Task: estimate the HSE06 result for KRbCrH5 [#47] (remark: not the ground state).
Answer: ω_max(Γ) of the simulation cell 1542 cm⁻¹, largest on-site spin moment 2.398 Bohr magnetons and mixing energy relative to Rb2CrH5 and K2CrH5 in the P4/mmm structure 0.032 meV per atom

Q: What does r²SCAN give for Sc8Ga2Sn [#12]?
A: The Sn 5s electron count per atom (filled states) is 1.4, the mean energy of the filled tin 5s states measured from the Fermi level is -7.86 eV, the Sn 5p electron count per atom (filled states) is 3.4 and the mean energy of the filled tin 5p states measured from the Fermi level is -2.59 eV.

Task: estimate the r²SCAN result for RbBa2BiO5 [#71].
Answer: r.m.s. amplitude of vibration of rubidium parallel to the a axis at 298 K 0.179 Å, b-axis RMS displacement of Rb at 298 K 0.152 Å, √⟨u_c²⟩ of Rb at 298 K 0.134 Å, r.m.s. amplitude of vibration of barium parallel to the a axis at 298 K 0.089 Å, b-axis RMS displacement of Ba at 298 K 0.085 Å and √⟨u_c²⟩ of Ba at 298 K 0.076 Å

Task: estimate the r²SCAN+U result for a (010)-oriented surface of C2/c clinoferrosilite (FeSiO3) (FeO2 termination above Fe).
Answer: vertical relaxation of surface iron (negative towards the centre of the slab) -0.25 Å and vertical relaxation of surface oxygen (negative towards the centre of the slab) -0.07 Å

Q: What does r²SCAN+U give for Li2CaUCl8 [#2]?
A: The shortest Li–Cl distance is 2.33 Å, the shortest U–Cl distance is 2.59 Å and the shortest Ca–Cl distance is 2.68 Å.

Q: What does r²SCAN give for LaAlWO6 [#149]?
A: The formation energy is -3.07 eV per atom.

Q: What does r²SCAN+rVV10 give for Cmcm YSi(010) on P63/mmc MoSe2(0001) (remark: this method failed a lab check: work of separation)?
A: The separation work is 1.10 J m⁻².

Task: estimate the r²SCAN+U shifted to the HSE06 gap result for Li4CrW3O12 [#1].
Answer: computed E_onset − Eg 0.34 eV, optical absorption edge at 10 μm⁻¹ (direct transitions only) 1.83 eV, α_dir(589 nm) 9.3 per μm and η_max of an ideal 0.5 μm thick solar cell (direct transitions only) 23.0 %